Computed values

r2SCAN+rVV10 predicts that monoclinic Rb2PbS2 (P21/c) has a DOS effective mass md* of the conduction band of 0.88 m₀, a 300 K effective density of conduction-band states NC of 2.1e+19 per cm³, a CB1–CB2 separation of 0.23 eV, a hole effective mass mh* of 2.5 m₀, a hole DOS mass mdh of 2.0 m₀ and a valence-band effective DOS at 300 K of 7.4e+19 per cm³.

r2SCAN meta-GGA predicts that cubic HfZrMnIr (F-43m) has a position of the reflectivity dip of 630 nm and a dip reflectivity R_dip of 50 %.

r2SCAN with hybrid band edges predicts that amorphous Si0.8Nb0.2O1.8N0.2 on GaN (remark: a learned potential made the glass; this method failed a lab check: barrier for electrons) has a ΔEc (insulator relative to the semiconductor) of 2.034 eV.

r2SCAN+U shifted to the HSE06 gap predicts that TlCdMoF6 (P-31c) has a direct-transition absorption onset at α = 1 × 10⁴ cm⁻¹ of 3.82 eV, a calculated excess of the optical onset over the energy gap of 0.42 eV, a direct-transition absorption onset at α = 10 × 10⁴ cm⁻¹ of 5.35 eV, an α at 589 nm (direct transitions only) of 0.00 per μm and an ideal solar cell efficiency η (thickness L = 0.5 μm, direct absorption) of 0.2 %.

PBEsol+DMFT predicts that Sc substituting for Mg in MgVI4 (R-3m) (1 in 4) has a largest screened d-shell local moment in the paramagnetic phase of 3.015 μB and an instantaneous d-shell moment (maximum over sites) of 3.101 μB.

r2SCAN meta-GGA predicts that rhombohedral SrPt6Ga12 (R-3m) has an abs. cross section per particle volume (small sphere in water, 400–700 nm) of 11 μm²/μm³ and an abs. cross section per particle volume (small sphere in water, 700–1350 nm) of 3.3 μm²/μm³.

r2SCAN meta-GGA gives monoclinic GaAlSn (P21/m) a Sn 5s PDOS per atom integrated over occupied states of 1.5, an occupied Sn 5s band center relative to the Fermi level of -6.89 eV, a Sn 5p PDOS per atom integrated over occupied states of 2.4 and an occupied Sn 5p band center relative to the Fermi level of -3.02 eV.

r2SCAN shifted to the HSE06 gap predicts that monoclinic CsH2BrF8 (C2/m) has a direct-transition absorption onset at α = 1 × 10⁴ cm⁻¹ of 5.04 eV, a calculated excess of the optical onset over the energy gap of 0.07 eV, a direct-transition absorption onset at α = 10 × 10⁴ cm⁻¹ of 5.04 eV, an α at 589 nm (direct transitions only) of 0.00 per μm and an ideal solar cell efficiency η (thickness L = 0.5 μm, direct absorption) of 0.0 %.

r2SCAN meta-GGA gives skutterudite iridium triphosphide an average Ir vibrational frequency ωav of 169 cm^-1 and an average P vibrational frequency ωav of 368 cm^-1.

r2SCAN with spin–orbit coupling gives orthorhombic MgB2C2 (Cmce) (remark: The undoped crystal's own electrons and holes change the coefficient by 10 μV/K or more up to 10¹⁸ per cm³ at 900 K, and the second set's often at heavier doping and lower temperature too. Those values hang on the gap, and on giving electrons and holes the same relaxation time. r2SCAN usually makes a gap too narrow. HSE06 gives these bands a gap of 1.85 eV) a Seebeck coefficient at zero doping and 600 K with 1/τ(E) ∝ DOS(E) of -221 uV/K and a Seebeck coefficient at zero doping and 900 K with 1/τ(E) ∝ DOS(E) of -121 uV/K.

r2SCAN meta-GGA predicts that tetragonal Zr2TiPt (P4/mmm) has a DOS at EF with SOC of 0.75 per eV per atom and a cohesive energy including spin-orbit coupling of 5.80 eV/atom.

r2SCAN meta-GGA gives hexagonal CoNi7 (P-6m2) an unscreened Drude plasma energy of 6.39 eV, a −ε′/ε″ (633 nm) of 0.70, a solar absorptivity of the opaque material of 27 %, a visible light transmittance of a 10 nm film of 18 %, a bandwidth of hyperbolic dispersion of 0.00 eV and a ⟨ε2^inter⟩ (800–2500 nm) of 36.

r2SCAN meta-GGA predicts that WCrCoIr (Pmmm) has a 11 component of the elastic stiffness tensor in Voigt notation of 278 GPa, a 12 component of the elastic stiffness tensor in Voigt notation of 152 GPa, a 13 component of the elastic stiffness tensor in Voigt notation of 180 GPa, a 22 component of the elastic stiffness tensor in Voigt notation of 352 GPa, a 23 component of the elastic stiffness tensor in Voigt notation of 184 GPa and a 33 component of the elastic stiffness tensor in Voigt notation of 379 GPa.

r2SCAN+rVV10 gives I-42d MgGeP2(100) on Imma BaPbO3(011) an ideal work of separation of 3.15 J/m², a shortest film–substrate distance of 1.54 Å and an interfacial dipole of -0.85 eV.

r2SCAN meta-GGA predicts that orthorhombic V6CrCo (Cmmm) has a bulk modulus under hydrostatic loading of 199 GPa.

r2SCAN+rVV10 predicts that NaCeTeS (R3m) has a Na-site Vzz of 0.035 ×10²¹ V/m², an asymmetry parameter of the electric field gradient at Na of 0.00, a magnitude of CQ(Na) of 0.089 MHz, a highest pure quadrupole resonance frequency of sodium of 0.044 MHz, a Te-site Vzz of 2.96 ×10²¹ V/m² and an asymmetry parameter of the electric field gradient at Te of 0.01.

HSE06 hybrid DFT gives rhombohedral Sr9As4S15 (R3m) a calculated Eg of 2.78 eV.

r2SCAN+U predicts that monoclinic BaFe2Nb2(PO4)6 (P21/c) has an energy above the convex hull of 0.0 meV atom⁻¹ and a crystallographic density Dx of 3.41 g/cm3.

r2SCAN+rVV10 predicts that the VN(100)/ML MoSe2 junction has an energy per unit area to separate the interface into unrelaxed slabs of 0.650 J/m², a height of the monolayer above the substrate surface of 2.91 Å, a WF of the contact of 3.79 eV and a vacuum level shift on adding the 2D layer of 0.392 eV.

HSE06 hybrid DFT predicts that monoclinic Tl2CrHf2S6 (C2/m) has a calculated direct gap Eg^dir of 1.22 eV and a calculated band gap including spin-orbit coupling of 1.16 eV.

a dielectric-dependent hybrid with spin–orbit coupling predicts that the KNbO3/LaLu0.25Sc0.75O3 heterojunction, (001) orientation, at the in-plane lattice constant of KNbO3 has a calculated energy gap of the first layer of 2.889 eV and a calculated energy gap of the second layer of 6.034 eV.

r2SCAN meta-GGA gives monoclinic Sr8IrGa2 (C2/m) a Ga-site Vzz of -4.64 ×10²¹ V/m², an asymmetry parameter of the electric field gradient at Ga of 0.98, a magnitude of CQ(Ga) of 19.2 MHz and a highest pure quadrupole resonance frequency of gallium of 11.0 MHz.

r2SCAN with spin–orbit coupling gives triclinic HgC12N6H8Br2 (P-1) (remark: The undoped crystal's own electrons and holes change the coefficient by 10 μV/K or more up to 10¹⁸ per cm³ at 900 K, and the second set's often at heavier doping and lower temperature too. Those values hang on the gap, and on giving electrons and holes the same relaxation time. r2SCAN usually makes a gap too narrow. HSE06 gives these bands a gap of 2.51 eV) a relaxation-time-normalized electrical conductivity of the undoped crystal along its most conductive axis at 900 K of 0.0050 ×10¹⁸ per Ω m s, an undoped σ/τ along the second-best conducting axis at 900 K of 0.0014 ×10¹⁸ per Ω m s and a smallest eigenvalue of the σ/τ tensor at zero doping and 900 K of 0.00080 ×10¹⁸ per Ω m s.

r2SCAN+rVV10 with HSE06 band edges predicts that the Pm-3m BaNbO3(111)/R-3c AlF3(0001) interface, lattice match 4 (remark: this method failed a lab check: a barrier's change between two metals on one substrate) has an n-type barrier height of 1.94 eV and a p-type barrier height of 8.81 eV.